Simulation summary

We ran GW (G₀W₀@HSE06) on AgVTeO6 in P-31c and found that its quasiparticle weight at valence top is 0.72 and its quasiparticle weight at conduction bottom is 0.73. When pyrite-type RuS2 in #205 is calculated with GW (G₀W₀@r2SCAN), the quasiparticle weight at valence top is 0.74 and the quasiparticle weight at conduction bottom is 0.79. When CuS2C2N2 in #2 is calculated with GW (G₀W₀@r2SCAN), the quasiparticle weight at valence top is 0.70 and the quasiparticle weight at conduction bottom is 0.67. We ran GW (G₀W₀@r2SCAN) on Ag2BaGeSe4 in #23 and found that its quasiparticle weight at valence top is 0.77 and its quasiparticle weight at conduction bottom is 0.79.